Calculated properties

Calculations on hexagonal antiperovskite Ba3NSb with HSE06 hybrid DFT yield a calculated energy gap of 1.43 eV.
Calculations on Ga3BSe6 (space group P31m) with HSE06 hybrid DFT yield a calculated energy gap of 1.13 eV.
Calculations on BaNpO6Pd (space group P-31c) with HSE06 hybrid DFT yield a calculated energy gap of 2.87 eV.
Calculations on YIn2 (space group P6/mmm) with r2SCAN meta-GGA yield a calculated energy gap of 0.00 eV.
With r2SCAN+rVV10, we obtain for BrI2Pa (space group Imm2) a calculated energy gap of 0.65 eV.
With HSE06 hybrid DFT, we obtain for Co4CuSe8 (space group F-43m) (biaxially strained by +1% in the (111) plane) a calculated energy gap of 0.00 eV.
Calculations on Ag2In (space group Cmcm) (+1.5% biaxial strain in the (001) plane) with HISS yield a calculated energy gap of 0.00 eV.
Calculations on B2O4Pd (space group I-42d) with GW (G₀W₀@r2SCAN) yield a calculated energy gap of 3.41 eV.
Calculations on BiCrF6 (space group R-3) with GW (G₀W₀@r2SCAN) yield a calculated energy gap of 5.39 eV.
With r2SCAN meta-GGA, we obtain for B33 NiTi a calculated energy gap of 0.00 eV. When NiTi (phase not stated) is measured, the band gap is 0 eV (metallic, no gap).
Calculations on As8Cd3HgMg4Zn4 (space group I41) with HSE06 hybrid DFT yield a calculated energy gap of 0.82 eV.
Calculations on LaRh2Zr (space group P4/mmm) with r2SCAN meta-GGA yield a calculated energy gap of 0.00 eV.